Calculated properties

According to r2SCAN+rVV10 with HSE06 band edges, Fm-3m MgSe(100) on I41/a CaZnF4(001) has a VBO (MgSe relative to CaZnF4) of 4.41 eV and a CBO (MgSe relative to CaZnF4) of -0.88 eV. According to r2SCAN+rVV10 with dielectric-dependent hybrid r2SCAN band edges, the InGaAs2 (100) [P-4m2] [zincblende (110)]/copper indium diselenide (110) [I-42d] heterointerface (remark: not checked against measurements) has a VBO (InGaAs2 relative to CuInSe2) of 0.28 eV and a CBO (InGaAs2 relative to CuInSe2) of 0.10 eV. At the r2SCAN+rVV10 with HSE06 band edges level, the ScNiBi (110) [F-43m]/copper aluminum ditelluride (110) [I-42d] heterointerface shows a VBO (ScNiBi relative to CuAlTe2) of 1.24 eV and a CBO (ScNiBi relative to CuAlTe2) of -0.670 eV. According to r2SCAN+rVV10 with HSE06 band edges, the Sr2Sn (001) [Pnma]/ZrGeTe4 (010) [Cmc21] heterointerface has a VBO (Sr2Sn relative to ZrGeTe4) of -0.14 eV and a CBO (Sr2Sn relative to ZrGeTe4) of -0.25 eV. At the r2SCAN+rVV10 with HSE06 band edges level, the magnesium phosphide (110) [Ia-3]/thallium antimony telluride (10-11) [R-3m] heterointerface shows a VBO (Mg3P2 relative to TlSbTe2) of -1.17 eV. At the r2SCAN+rVV10 with HSE06 band edges level, the strontium oxide (100) [Fm-3m]/AlGaN2 (010) [Pmc21] [wurtzite (10-10)] heterointerface shows a VBO (SrO relative to AlGaN2) of -0.185 eV and a CBO (SrO relative to AlGaN2) of 0.201 eV. According to r2SCAN+rVV10 with HSE06 band edges, R-3 CaPdF6(01-12) on Cmc21 Si2N2O(010), fit 2 has a VBO (CaPdF6 relative to Si2N2O) of -1.58 eV and a CBO (CaPdF6 relative to Si2N2O) of -3.80 eV. At the r2SCAN+rVV10 with HSE06 band edges level, Fm-3m SrO(100) on Fm-3m PrN(100) (remark: 4f levels left out) shows a VBO (SrO relative to PrN) of -2.58 eV and a CBO (SrO relative to PrN) of 1.78 eV.